First-principles data

According to DFT (PBEsol), Al2Ga2NP3 [R3m] has a volume of the unit cell (hexagonal axes, Z = 3) of 433.4 Å³.
At the r²SCAN+rVV10 level, Sc$_{2}$AlSb$_{3}$O$_{12}$ [P2$_{1}$/c] shows a volume of the conventional unit cell of 403.9 Å³ and a number of atoms in the cell of 36.
At the HSE06 hybrid DFT level, intermetallic Pt$_{4}$Mg$_{3}$In$_{5}$ [P$\bar{4}$3m] shows a cell volume V (Z = 1) of 256.3 Å³.
At the DFT (PBEsol) level, the strontium cadmium zinc silicide SrCdZn$_{2}$Si$_{2}$ [P$\bar{3}$m1] shows a volume of the unit cell (6 atoms) of 118.6 Å³.